First-principles data

| Crystal | Space group | Case | Method | Remark | ΔHf [eV per atom] |
|---|---|---|---|---|---|
| InAlSeS2 | Cmc21, no. 36 | - | r²SCAN+rVV10 | - | -1.0 |
| Cd2HgZnS4 | Amm2 | - | GGA-PBEsol | - | -0.6 |
| C2H10O3S | P21/c, no. 14 | - | r²SCAN+rVV10 | - | -0.6 |
| intermetallic Ru5Al2 | R-3m, no. 166 | - | HSE | doubtful | -0.2 |
| yttrium gallium hafnium oxide (Y3Ga5HfO14) | P321, no. 150 | - | r²SCAN | - | -2.9 |
| YPtIn4 | Cmcm | - | r²SCAN | - | -0.6 |
| ruthenium arsenide (Ru2As3) | C2/m, no. 12 | - | r²SCAN | - | -0.3 |
| K3Na3MnCl8 | R-3m | - | r²SCAN+U+rVV10 | - | -2.0 |
| ScHS | P63/mmc, no. 194 | - | r²SCAN | - | -1.5 |
| intermetallic SrCaAu2Zn2 | P21/c, no. 14 | superlattice with a 2 + 2 repeat | SevenNet-l3i5 (machine-learned potential) | - | -0.6 |
| intermetallic Ti5MoNi4 | P4/mmm, no. 123 | - | r²SCAN | - | -0.3 |
| ordered HfS1.75Se0.25 | Cm, no. 8 | - | HSE06+D3(BJ) | doubtful: it includes the strain energy of another functional's geometry | -1.8 |
| rubidium sodium mercury fluoride (RbNa2HgF8) | P-1, no. 2 | - | r²SCAN | - | -1.9 |
| cesium potassium thorium telluride (Cs3KTh2Te6) | C2/m, no. 12 | - | r²SCAN+rVV10 | - | -1.5 |
| Ca3Ag4Si3 | Cm | - | r²SCAN | - | -0.4 |
| AlZrTaO6 | P42nm | - | r²SCAN | - | -3.3 |